Calculated properties

Task: estimate the HSE06 result for BPO4 [P2/c].
Answer: theoretical least direct gap 9.38 eV

Task: estimate the HSE06 result for K3SBr [Pm-3m].
Answer: theoretical least direct gap 2.67 eV

Task: estimate the HSE06 result for cesium silver bismuth fluoride (Cs2AgBiF6) [Fm-3m].
Answer: theoretical least direct gap 5.17 eV

Task: estimate the HSE06 result for monoclinic HoO2H (remark: 4f levels left out).
Answer: theoretical least direct gap 5.90 eV